At the r2SCAN meta-GGA level, GaGe3La2Ni4 [P-4m2] shows an optical absorption per unit volume of a small spherical particle in water between 400 and 700 nm of 21 μm²/μm³ and an optical absorption per unit volume of a small spherical particle in water between 700 and 1350 nm of 7.3 μm²/μm³.
According to r2SCAN meta-GGA, Rh2SiTa [I4/mmm] has a ρλ figure of merit along the worst transport axis of 13.9 ×10⁻¹⁶ Ω m².